First-principles data

MnCrAsO₆ (P4₂nm) was studied in r2SCAN+U, where its shear modulus G equals 131 GPa, its E-modulus equals 333 GPa, its Poisson's ratio (μ) equals 0.27, its density equals 5.46 g cm⁻³, its incompressibility K equals 240 GPa and its universal elastic anisotropy (A_U) equals 1.8.